Simulation summary

orthorhombic HfC$_2$N$_4$ in Pbcn by DFT-r2SCAN => phonon contribution to the entropy (T = 50 K) 11.2 J/(mol K), phonon contribution to the entropy (T = 100 K) 36.4 J/(mol K), phonon contribution to the entropy (T = 200 K) 86.1 J/(mol K), phonon contribution to the entropy (T = 298 K) 126.7 J/(mol K), phonon contribution to the entropy (T = 600 K) 215.6 J/(mol K), phonon contribution to the entropy (T = 1000 K) 292.6 J/(mol K)
tetragonal PdBF$_5$ in P4/n by DFT-r2SCAN => phonon contribution to the entropy (T = 50 K) 18.2 J/(mol K), phonon contribution to the entropy (T = 100 K) 53.9 J/(mol K), phonon contribution to the entropy (T = 200 K) 114.8 J/(mol K), phonon contribution to the entropy (T = 298 K) 161.7 J/(mol K), phonon contribution to the entropy (T = 600 K) 261.8 J/(mol K), phonon contribution to the entropy (T = 1000 K) 345.1 J/(mol K)
tetragonal lithium manganese antimonide LiMnSb in P4/nmm by DFT-r2SCAN => phonon contribution to the entropy (T = 50 K) 12.0 J/(mol K), phonon contribution to the entropy (T = 100 K) 34.8 J/(mol K), phonon contribution to the entropy (T = 200 K) 73.2 J/(mol K), phonon contribution to the entropy (T = 298 K) 100.2 J/(mol K), phonon contribution to the entropy (T = 600 K) 150.3 J/(mol K), phonon contribution to the entropy (T = 1000 K) 188.1 J/(mol K)
monoclinic MnMgSi$_2$O$_6$ in C2/c by r²SCAN+U => phonon contribution to the entropy (T = 50 K) 7 J/(mol K), phonon contribution to the entropy (T = 100 K) 32 J/(mol K), phonon contribution to the entropy (T = 200 K) 96 J/(mol K), phonon contribution to the entropy (T = 298 K) 155 J/(mol K), phonon contribution to the entropy (T = 600 K) 291 J/(mol K), phonon contribution to the entropy (T = 1000 K) 408 J/(mol K)